MACE-MPA-0 (machine-learned potential) predicts that MgScIrSi (#216) has a volume of the conventional unit cell of 249.9 Å³, a number of atoms in the cell of 16 and a volume per atom of 15.62 Å³.